Simulation summary

We ran PET-MAD-S 1.6+D3(BJ) (machine-learned potential) on SnSiO4 (space group P-421m) and found that its unit cell volume (12 atoms) is 117.0 Å³. When AsGa2Sb (space group No. 160) is calculated with r2SCAN, the volume of the unit cell (hexagonal axes) is 618.7 Å³ and the number of formula units Z is 6. When AsSb3Sn2Zn2 (space group No. 5) is calculated with r2SCAN+rVV10, the unit-cell volume is 471.2 Å³, the number of formula units Z is 2 and the volume per atom is 29.45 Å³. When Al2H2O6Si (space group No. 62) is calculated with MS2, the volume of the conventional unit cell (Z = 4) is 356.0 Å³. When ScTe (space group No. 225) is calculated with r2SCAN+rVV10, the cell volume is 201.9 Å³, the number of formula units Z is 4 and the volume per atom is 25.24 Å³. We ran r2SCAN+U on NiO5RhSc (space group No. 9) and found that its cell volume is 350.1 Å³, its number of atoms in the cell is 32 and its volume per atom is 10.94 Å³. When Ruddlesden-Popper Fe2O6Sr3 (space group No. 139) is calculated with r2SCAN, the unit cell volume is 301.6 Å³ and the number of atoms in the cell is 22. When AgI4Ni (space group No. 5) is calculated with PBEsol, the unit cell volume is 403.5 Å³ and the number of atoms in the cell is 12. When C7Mo2Si2Ti3 (space group No. 160) is calculated with SevenNet-0 (machine-learned potential), the unit cell volume (hexagonal axes, Z = 3) is 515.4 Å³. We ran r2SCAN on beta-W-type InNb3 and found that its volume of the unit cell (8 atoms) is 149.7 Å³. When IrO6Sr3 (space group No. 14) is calculated with r2SCAN, the unit-cell volume is 293.6 Å³ and the number of formula units Z is 2. When FeRh4ZnIn2 (space group P4/mmm) is calculated with r2SCAN, the unit-cell volume (8 atoms) is 119.2 Å³. When N3Zr4 (space group No. 65) is calculated with optB88-vdW, the volume of the unit cell is 194.5 Å³ and the number of formula units Z is 2. We ran PET-MAD-S 1.6 (machine-learned potential) on Se5Ta2 (space group No. 10) and found that its volume of the unit cell is 198.6 Å³, its number of atoms in the cell is 7 and its volume per atom is 28.37 Å³. We ran PBEsol on Mg5S3SeTe (space group No. 44) and found that its unit-cell volume is 503.2 Å³, its number of formula units Z is 2 and its volume per atom is 25.16 Å³. When AgMg2InSe4 (space group Pmn21) is calculated with r2SCAN+rVV10, the unit cell volume is 429.4 Å³ and the number of atoms in the cell is 16. We ran HSE06 on Pb5ZnSe2Te4 (space group P3m1) and found that its unit-cell volume is 486.9 Å³ and its number of atoms in the cell is 12. When fcc Ca is calculated with PBEsol, the unit-cell volume is 162.7 Å³ and the number of atoms in the cell is 4. We ran HSE06 on Al3LaPt2 (space group No. 191) and found that its cell volume (6 atoms) is 111.1 Å³. When CoPdNi3 (space group R3m) is calculated with EAM (force field), the cell volume V (hexagonal axes) is 178.8 Å³, the number of atoms in the cell is 15 and the volume per atom is 11.92 Å³. When RbKCeF6 (space group P-31c) is calculated with r2SCAN, the cell volume V is 393.3 Å³, the number of atoms in the cell is 18 and the volume per atom is 21.85 Å³. We ran r2SCAN+U on Cu3Ni16O19 (space group R3) and found that its unit cell volume (hexagonal axes) is 2098 Å³, its number of atoms in the cell is 228 and its volume per atom is 9.200 Å³. When H2HfTe (space group No. 160) is calculated with r2SCAN, the unit cell volume (hexagonal axes, 12 atoms) is 166.0 Å³ and the volume per atom is 13.83 Å³. We ran r2SCAN+rVV10 on N4NbVZr2 (space group No. 25) and found that its cell volume is 87.41 Å³ and its number of atoms in the cell is 8.